Simulation summary

formula	symmetry	case	method	remark	b-direction κ$_{ph}$ at 300 K from the Peierls–Boltzmann equation at the r²SCAN level, with one element assigned a different atomic mass [W m-1 K-1]	phonon thermal conductivity in the c direction at 300 K from the BTE with r2SCAN force constants and one element assigned a different mass [W m-1 K-1]
YWN$_2$	Pnma, no. 62	temperature: 300, mass of: W, mass: 96.0	Boltzmann equation in r²SCAN, with W's mass set to 96	without scattering by electrons; metallic, and in good metals electrons carry most of the heat; the lattice part leaves out scattering by electrons, so may be too high	35.83	21.42